Computed values

YScTeO6 [P-31c] by r2SCAN (remark: without LO-TO splitting) -> maximum zone-center phonon frequency (no LO-TO splitting) 734 cm⁻¹
CuMn3I8 [C2/m] by r2SCAN+U+rVV10 -> ρλ product along the least favorable axis 289 ×10⁻¹⁶ Ω m², transport spin polarization 100 %
Rh2In3 [P-3m1], pressurized to 8 GPa by vdW-DF-cx -> cell volume per atom 18.0 A^3/atom
ScTa0.1Nb0.9O4 [P2/c], random-alloy phase by HSE06 -> energy gap to the conduction band edge at the zone-boundary point k = (0.5, 0, 0) 5.57 eV
ZrPd2Pt5 [Fmmm] by r2SCAN -> real part of the dielectric function at 633 nm -9.2, ε2 at 633 nm 30
LiBa4CuC2O10 [I-42m] by PBEsol -> lowest optical phonon frequency at Γ (imaginary shown as negative) 56.85 cm⁻¹
ScMnIr [Imma] by r2SCAN -> net magnetization 0.00 Bohr magnetons per atom
Ba3SrCa2W2O12 [P1] by r2SCAN (remark: signs depend on the cell's orientation) -> nonlinear optical coefficient d11 -0.14 pm/V, nonlinear optical coefficient d13 -0.10 pm/V, nonlinear optical coefficient d23 0.09 pm/V, nonlinear optical coefficient d14 0.05 pm/V
La4CuZnRh2O12 [P-1] by r2SCAN+U -> main component Vzz of the EFG tensor at Cu -18.9 ×10²¹ V/m², asymmetry parameter of the electric field gradient at Cu 0.55, magnitude of CQ(Cu) 101 MHz, highest nuclear quadrupole resonance frequency of copper 52.8 MHz, main component Vzz of the EFG tensor at Zn -2.69 ×10²¹ V/m², asymmetry parameter of the electric field gradient at Zn 0.94
Ba6Pd2Au [C2/m] by r2SCAN+rVV10 -> G 6.1 GPa, Young's modulus 15.8 GPa, Poisson ratio 0.30, mass density 5.03 g/cc, bulk modulus 12.3 GPa, universal anisotropy index A^U 0.75
Ta3Al [Pm-3n] by r2SCAN -> Ta 5d PDOS at EF (states/eV/Ta atom) 1.44, Al 3p PDOS at EF (states/eV/Al atom) 0.45
InGaZnO4 [P2/m], N on O's site next to a vacancy of O, an ordered alloy by PBE0 (remark: N_O–v_O(+6) may not be converged; N_O(+4) may not be converged) -> association energy (energy released on pairing) for N_O[+4] + V_O[+2] ⇌ (N_O-V_O)[+6] -1.68 eV
L12 LiAl3 by r2SCAN -> nearest-neighbour Li–Al distance 2.83 Å
C16H14OS [Pc] by r2SCAN+rVV10 -> mass density 1.39 g/cc
hexagonal dysprosium(III) hydroxide [P6_3/m] by r2SCAN -> magnitude of CQ(H) 0.312 MHz, highest nuclear quadrupole resonance frequency of hydrogen 0.235 MHz
NaYPo2 [R-3m] by LDA (VWN) -> calculated minimum direct band gap 1.560 eV